Q: What does AM05 give for trigonal Mg6SSe5 (No. 156)?
A: The cell volume is 315.6 Å³ and the number of atoms in the cell is 12.

Task: estimate the GGA-PBEsol result for orthorhombic Mn2PtPd (No. 47) (remark: not the ground state).
Answer: volume of the conventional unit cell 58.01 Å³, number of formula units Z 1 and volume per atom 14.50 Å³

Task: estimate the r2SCAN+rVV10 result for monoclinic SbAsO4 (No. 11).
Answer: cell volume (12 atoms) 175.2 Å³

Q: What does SCAN+rVV10 give for rhombohedral MgHg3S2Se2 (No. 160)?
A: The cell volume V (hexagonal axes) is 631.6 Å³, the number of formula units Z is 3 and the volume per atom is 26.32 Å³.

Q: What does r²SCAN give for orthorhombic HfZrMoGe2 (No. 65)?
A: The volume of the conventional unit cell (20 atoms) is 351.6 Å³.

Task: estimate the GGA-PBEsol result for cubic MoP (No. 225).
Answer: volume of the conventional unit cell (Z = 4) 118.0 Å³

Q: What does HSE give for tetragonal Sr2TiSnO6 (No. 87)?
A: The unit cell volume (20 atoms) is 249.7 Å³.

Task: estimate the MS2 result for orthorhombic MgGeAsP (No. 24).
Answer: unit cell volume 372.9 Å³ and number of atoms in the cell 16

Task: estimate the GGA-PBEsol result for MgZn3O4 (P3m1).
Answer: unit cell volume (8 atoms) 94.89 Å³

Q: What does GGA-PBEsol give for monoclinic Cd4ZnSTe4 (No. 8)?
A: The cell volume V is 613.3 Å³, the number of formula units Z is 2 and the volume per atom is 30.66 Å³.

Q: What does GGA-PBEsol give for orthorhombic SrZn2AlSi (No. 44)?
A: The cell volume V (Z = 2) is 190.4 Å³ and the volume per atom is 19.04 Å³.

Task: estimate the r2SCAN+rVV10 result for niningerite (MgS).
Answer: cell volume 139.8 Å³, number of atoms in the cell 8 and volume per atom 17.47 Å³

Q: What does GGA-PBEsol give for tetragonal ZrPtGe (No. 131)?
A: The unit cell volume (6 atoms) is 118.8 Å³.

Task: estimate the LAK result for cubic Li9NTe3 (No. 221).
Answer: unit cell volume 232.1 Å³, number of atoms in the cell 13 and volume per atom 17.85 Å³

Q: What does MACE-MPA-0 (machine-learned potential) give for Si-XII (remark: doubtful: this method may have relaxed the cell to another structure than the given one)?
A: The volume of the unit cell (hexagonal axes) is 441.8 Å³ and the number of atoms in the cell is 24.

Q: What does GGA-PBEsol give for trigonal ZrTa2C3 (No. 164)?
A: The unit cell volume is 68.79 Å³ and the number of atoms in the cell is 6.

Q: What does r2SCAN+rVV10 give for cubic Fr2TlAsCl6 (No. 225)?
A: The unit cell volume (40 atoms) is 1300 Å³.

Task: estimate the GGA-PBEsol result for orthorhombic V11Cu (No. 71).
Answer: volume of the conventional unit cell 307.6 Å³ and number of atoms in the cell 24

Task: estimate the PET-OMAD-S (machine-learned potential) result for tetragonal TaPt (No. 123).
Answer: unit-cell volume 31.71 Å³ and number of formula units Z 1

Task: estimate the MACE-MPA-0 (machine-learned potential) result for tetragonal MgTiO3 (No. 140).
Answer: volume of the conventional unit cell (20 atoms) 214.2 Å³ and volume per atom 10.71 Å³

Task: estimate the PET-MAD-S 1.6 (machine-learned potential) result for tetragonal ordered CaSe0.5Te0.5 (No. 123).
Answer: cell volume V (4 atoms) 117.8 Å³ and volume per atom 29.45 Å³

Task: estimate the r2SCAN-L result for triclinic TiMo2W3PtAl (No. 1).
Answer: unit cell volume 125.3 Å³, number of formula units Z 1 and volume per atom 15.66 Å³

Q: What does GGA-PBE give for CdZn3Te4 (R3m)?
A: The cell volume V (hexagonal axes, 24 atoms) is 748.7 Å³ and the volume per atom is 31.20 Å³.

Task: estimate the r²SCAN result for tetragonal CaAlIn5 (No. 123).
Answer: conventional cell volume 178.6 Å³ and number of atoms in the cell 7

Task: estimate the r2SCAN+rVV10 result for In2Sn2O5 (C2/m).
Answer: cell volume (Z = 2) 304.0 Å³

Task: estimate the SevenNet-l3i5 (machine-learned potential) result for orthorhombic Pb2SnSSe2 (No. 44).
Answer: volume of the conventional unit cell 339.7 Å³, number of atoms in the cell 12 and volume per atom 28.31 Å³

Q: What does r²SCAN give for orthorhombic Ti4V3Co5 (No. 38)?
A: The volume of the unit cell (24 atoms) is 309.4 Å³.

Task: estimate the r²SCAN result for rhombohedral ThSc2 (No. 166).
Answer: volume of the unit cell (hexagonal axes) 244.3 Å³ and number of atoms in the cell 9

Q: What does GGA-PBEsol give for tetragonal Rh2PdSi2 (No. 127)?
A: The cell volume is 132.1 Å³, the number of atoms in the cell is 10 and the volume per atom is 13.21 Å³.

Q: What does GFN1-xTB (tight binding) give for tetragonal Ti2CN (No. 123)?
A: The conventional cell volume is 38.06 Å³ and the number of atoms in the cell is 4.

Q: What does r2SCAN+rVV10 give for orthorhombic PdPTe (No. 60)?
A: The cell volume (Z = 8) is 532.8 Å³ and the volume per atom is 22.20 Å³.

Q: What does GGA-PBEsol give for Cu3Sb (I4/mmm)?
A: The cell volume V (Z = 2) is 113.6 Å³.